Computed values

[r2SCAN+rVV10 with HSE06 band edges] Se1 Te2 Zn3 (space group No. 9), Zn monovacancy, at (0, 0.08, 0) on Wyckoff site 4a, growth optimized to form this defect (remark: further charges may be stable): defect formation energy at the valence band maximum (q = +2) = 2.37 eV, defect formation energy at the valence band maximum (q = +1) = 3.29 eV, defect formation energy at the valence band maximum (q = -1) = 2.59 eV, defect formation energy at the valence band maximum (q = -2) = 2.81 eV
[MACE-MPA-0 (machine-learned potential)] Cr3Si-type Mo3Al, +2% axial strain along [111] at fixed cross-section: ΔE vs. the undeformed cell = 6.490 meV/atom, axial stress under uniaxial loading (tensile positive) = 6.570 GPa
[DFT-PBE] O5 S2 Sm2 Ti2 (space group No. 139): enthalpy of formation = -2.9 eV per atom
[r2SCAN+rVV10] CaIn2P2 (0001)/ScVO4 (100): work of separation (WoS) = 1.04 J m-2, minimum atom–atom distance between film and substrate = 2.12 Å, interface dipole potential step ΔV = -0.91 eV
[DFT (r2SCAN)] Pb1 Sc2 Se1 Te3 (space group No. 62): atomic volume = 29 A^3/atom
[DFT (r2SCAN)] Ir2 Ru1 Te6 (space group No. 12): N(EF) = 0.14 per eV per atom
[r2SCAN+rVV10] As1 La6 P3 S2 (space group No. 12): arsenic electric field gradient (Vzz) = 1.22 ×10²¹ V/m², quadrupole asymmetry parameter for arsenic = 0.33, magnitude of the As quadrupole coupling constant = 9.19 MHz, frequency of the uppermost As NQR line = 4.68 MHz, sulfur electric field gradient (Vzz) = 0.40 ×10²¹ V/m², quadrupole asymmetry parameter for sulfur = 0.60
[r2SCAN+rVV10] Bi6 Ir1 Pt1 (space group No. 12): ρ × λ (worst axis) = 33.3 ×10⁻¹⁶ Ω m²
[r2SCAN and r2SCAN+rVV10] In2S3 (space group Cmc21): highest infrared-active longitudinal optical mode frequency = 381 cm-1
[DFT (r2SCAN)] Pd2 Sb2 Sr1 (space group No. 129): optical absorption per unit volume of a small spherical particle in water between 400 and 700 nm = 30 μm²/μm³, optical absorption per unit volume of a small spherical particle in water between 700 and 1350 nm = 5.9 μm²/μm³
[r2SCAN+D4] B1 Nd1 (space group No. 63): D_calc = 6.25 g/cm³, energy relative to competing phases = 24 meV/atom, Fermi-level density of states = 0.71 per eV per atom
[DFT (r2SCAN)] Bi2 Sb2 Ti1 Zr3 (space group No. 156): enthalpy of formation = -0.6 eV per atom